Computed values

crystal & symmetry & system & functional & remark & result \\
\hline
AlAs0.4375Sb0.5625/In0.8125Al0.1875P on InP(001) & - & - & HSE06 with spin–orbit coupling & - & conduction band offset E$_c$(In$_{0.8125}$Al$_{0.1875}$P) − E$_c$(AlAs$_{0.4375}$Sb$_{0.5625}$) -0.371 eV; valence band offset E$_v$(AlAs$_{0.4375}$Sb$_{0.5625}$) − E$_v$(In$_{0.8125}$Al$_{0.1875}$P) 0.567 eV; calculated band gap E$_g$ of AlAs$_{0.4375}$Sb$_{0.5625}$ 1.480 eV; calculated band gap E$_g$ of In$_{0.8125}$Al$_{0.1875}$P 1.676 eV \\
Y-Hf-Au compound YHfAu$_6$ & Pmm2 & - & DFT-r2SCAN & - & occupation n_4d per Y atom 2.3; occupied Y 4d band center relative to the Fermi level -3.32 eV; occupation n_5d per Hf atom 3.1; occupied Hf 5d band center relative to the Fermi level -3.11 eV; occupation n_5d per Au atom 9.6; occupied Au 5d band center relative to the Fermi level -4.88 eV \\
AgHg2AlS4 & I-42m & Sb substituting for Hg, 1 in 8 & r²SCAN+rVV10 & - & energy of substitution 1.91 eV \\
Y-Ti-Ga compound YTi$_2$Ga$_2$ & I4/mmm & - & PET-OMat-S (machine-learned potential) & without LO-TO splitting & highest Γ-point phonon frequency 228 1/cm \\
CH$_6$MnN$_{10}$ & P2$_1$/c & - & r²SCAN+rVV10 shifted to the HSE06 gap & - & absorption threshold for vertical transitions at α = 1 μm⁻¹ 4.11 eV; calculated absorption onset relative to the band gap 0.12 eV; absorption threshold for vertical transitions at α = 10 μm⁻¹ 4.26 eV; linear absorption coefficient (direct transitions, 589 nm) 0.00 per μm; theoretical maximum power conversion efficiency of a 0.5 μm thick solar cell from direct absorption 0.0 % \\
In2(C2O4)(SeO3)2·4H2O & P-1 & (010) surface, ending in H over O & r²SCAN+rVV10 & - & work of cleavage 20.8 meV Å⁻²; isotropic part of the surface stress tensor (positive for tension) 0.2 N/m \\
Pt-Nb-Al compound Pt$_2$NbAl & P4/mmm & - & DFT-r2SCAN & - & bulk resistivity times mean free path along the axis where the product is largest 14.1 ×10⁻¹⁶ Ω m² \\
InAl$_3$P$_2$As$_2$ & R3m & - & r²SCAN+D3(BJ)-ATM & - & calculated E$_g$^dir 2.175 eV \\
Ba-Ag-Zn-Ga compound Ba$_2$Ag$_3$Zn$_4$Ga & P$\bar{4}$m2 & - & DFT-r2SCAN & - & occupation n_5p per Ba atom 6.0; occupied Ba 5p band center relative to the Fermi level -13.83 eV; occupation n_4d per Ag atom 9.9; occupied Ag 4d band center relative to the Fermi level -5.16 eV; occupation n_3d per Zn atom 10; occupied Zn 3d band center relative to the Fermi level -7.50 eV \\
magnesium silicide (Mg$_5$Si$_3$) & P4/ncc & - & DFT-r2SCAN & - & bulk resistivity times mean free path along the axis where the product is largest 54.5 ×10⁻¹⁶ Ω m² \\
Ta$_2$S$_8$I & I422 & - & r²SCAN+rVV10 & - & real permittivity ε′ at 633 nm 10; ε$_2$ at 633 nm 2.0 \\
Ni-Zn-Al compound Ni$_6$Zn$_5$Al & P2/m & - & DFT-r2SCAN & - & G 74.8 GPa; Young's modulus E 196 GPa; Poisson's ratio 0.31; mass density 8.43 g/cm^3; K 171 GPa; universal anisotropy index A^U 2.1 \\